SevenNet-0+D3(BJ) (machine-learned potential) run on delta-Y4Zr3O12 finished: unit cell volume (hexagonal axes, 57 atoms) = 742.5 Å³
PET-MAD-S 1.6 (machine-learned potential) run on Sr2TlGa3P4 (Cm, #8) finished: unit cell volume (20 atoms) = 474.6 Å³, volume per atom = 23.73 Å³
MS-PBEl run on ZrNbTiN3 (P-3m1) finished: unit cell volume = 129.2 Å³, number of formula units Z = 2, volume per atom = 10.77 Å³
r2SCAN meta-GGA run on CaAg2Sn3 (Immm, #71) finished: unit cell volume = 586.6 Å³, number of atoms in the cell = 24
r2SCAN+U run on RbLaMnWO6 (P21) finished: unit cell volume (Z = 2) = 266.8 Å³, volume per atom = 13.34 Å³
r2SCAN meta-GGA run on Ta2W15In2Sb (Amm2) finished: unit cell volume (40 atoms) = 707.6 Å³
HSE06+D3 run on CuGaI2 (P3m1, #156) finished: unit cell volume (Z = 1) = 120.5 Å³
r2SCAN meta-GGA run on Mg4CdSe5 (Cmc21) finished: unit cell volume = 1067 Å³, number of formula units Z = 4
PET-OMat-S (machine-learned potential) run on cubic gallium mononitride finished: unit cell volume = 94.06 Å³, number of formula units Z = 4, volume per atom = 11.76 Å³
r2SCAN meta-GGA run on Ti2RhCu2Ge2Si2 (P4/mmm, #123) finished: unit cell volume = 128.9 Å³, number of formula units Z = 1
r2SCAN meta-GGA run on Ca3Ga2Ge4 (C2/m, #12) finished: unit cell volume (18 atoms) = 399.3 Å³, volume per atom = 22.18 Å³
vdW-DF3-opt2 run on In2NP (P3m1, #156) finished: unit cell volume = 164.6 Å³, number of atoms in the cell = 8, volume per atom = 20.58 Å³
PET-OMat-S (machine-learned potential) run on MnFe2Pt4Ni5 (Pmm2, #25) finished: unit cell volume = 153.1 Å³, number of formula units Z = 1, volume per atom = 12.76 Å³
DFT (PBE) run on CdZnSSe (R3m, #160) finished: unit cell volume (hexagonal axes) = 295.6 Å³, number of atoms in the cell = 12
r2SCAN+U run on Cs2Ta2VO8 (P4bm, #100) finished: unit cell volume = 403.3 Å³, number of atoms in the cell = 26
r2SCAN meta-GGA run on Al2RuO6 (Pbcn, #60) finished: unit cell volume (36 atoms) = 334.8 Å³
r2SCAN-L run on orthorhombic caesium lead bromide finished: unit cell volume = 804.8 Å³, number of formula units Z = 4
r2SCAN meta-GGA run on KEuIrH6 (F-43m) finished: unit cell volume (Z = 4) = 452.9 Å³, volume per atom = 12.58 Å³
vdW-DF-cx run on GdFe3(BO3)4 (R32) finished: unit cell volume (hexagonal axes) = 601.2 Å³, number of atoms in the cell = 60
MS-PBEl run on MgInGa4O8 (F-43m, #216) finished: unit cell volume (Z = 4) = 642.0 Å³, volume per atom = 11.46 Å³
PET-OMat-S (machine-learned potential) run on FeCoNi2 (P-3m1, #164) finished: unit cell volume (Z = 1) = 43.98 Å³, volume per atom = 10.99 Å³
r2SCAN meta-GGA run on Nb3Ga2C (P4_132, #213) finished: unit cell volume (Z = 4) = 351.6 Å³
r2SCAN meta-GGA run on Lu3PdNi2 (P4/mmm, #123) finished: unit cell volume (Z = 1) = 110.1 Å³, volume per atom = 18.34 Å³
MACE-MPA-0 (machine-learned potential) run on Pt2O (P-3m1) (remark: doubtful: it relaxed to a cell whose proportions differ from the given one's by over 8%) finished: unit cell volume (Z = 1) = 40.35 Å³, volume per atom = 13.45 Å³